First-principles data

We ran r2SCAN meta-GGA on FeRuP (space group P4/nmm) and found that its energy above hull is 14 meV/atom, its cohesive energy is 5.19 eV/atom, its states at Fermi level is 0.30 per eV per atom, its unenhanced Sommerfeld coefficient is 2.10 mJ/(mol K²) and its density is 8.48 g/cm³.
We ran r2SCAN meta-GGA on La2CoN2 (space group I4/mmm) and found that its energy above hull is 57 meV/atom, its cohesive energy is 5.60 eV/atom, its states at Fermi level is 0.34 per eV per atom, its unenhanced Sommerfeld coefficient is 3.95 mJ/(mol K²) and its density is 7.03 g/cm³.
We ran PBEsol+DMFT on PdCu2Te6 (space group P-31m) (+0.5% biaxial strain in the (0001) plane) and found that its electronic heat capacity coefficient γ is 10.602 mJ/(mol K²).
We ran r2SCAN meta-GGA on YZr5 (space group P-62m) and found that its energy above hull is 48 meV/atom, its cohesive energy is 5.38 eV/atom, its states at Fermi level is 0.69 per eV per atom, its unenhanced Sommerfeld coefficient is 9.78 mJ/(mol K²) and its density is 6.11 g/cm³.